We ran r²SCAN+rVV10 on tetragonal Cu$_2$CdSnS$_4$(001) on top of cubic GaAs(100) and found that its W$_{sep}$ is 1.21 J/m^2, its minimum atom–atom distance between film and substrate is 2.34 Å and its interface dipole barrier is -0.451 eV. We ran r²SCAN+rVV10 on R-3m Ca2PI(10-14) on F-43m YNiBi(110) and found that its W$_{sep}$ is 0.73 J/m^2, its minimum atom–atom distance between film and substrate is 2.75 Å and its interface dipole barrier is -0.70 eV. When orthorhombic Co$_2$Si(001) on top of fcc Rh(111) is calculated with r²SCAN+rVV10, the W$_{sep}$ is 4.64 J/m^2, the minimum atom–atom distance between film and substrate is 2.35 Å and the contact potential is -0.496 eV. When fcc Pt(111) on top of tetragonal Nb$_3$Si(100) is calculated with r²SCAN+rVV10, the W$_{sep}$ is 5.64 J/m^2, the minimum atom–atom distance between film and substrate is 2.30 Å and the contact potential is 1.44 eV. We ran r²SCAN+rVV10 on an In(101) coating on BaO-terminated cubic perovskite-structured BaSnO$_3$(001) (remark: this method failed a lab check: a work of adhesion's change between two substrates) and found that its W$_{sep}$ is 0.74 J/m^2, its metal–substrate work of adhesion W$_a$ (not exceeding 2σ_metal) is 0.74 J/m^2 and its wetting angle is 64 °. We ran r²SCAN+rVV10 on cubic ThN(100) on top of cubic CaO(100), coincidence cell 2 (remark: this method failed a lab check: work of separation) and found that its W$_{sep}$ is 0.603 J/m^2. We ran r²SCAN+rVV10 on R-3m As(0001) on Pm-3m SrTiO3(100) (remark: this method failed a lab check: work of separation) and found that its W$_{sep}$ is 0.40 J/m^2. We ran r²SCAN+rVV10 on cubic Ir$_3$Ge$_7$(110) on top of hexagonal SrAg$_5$(10-10) and found that its W$_{sep}$ is 2.03 J/m^2, its minimum atom–atom distance between film and substrate is 2.55 Å and its contact potential is 1.57 eV.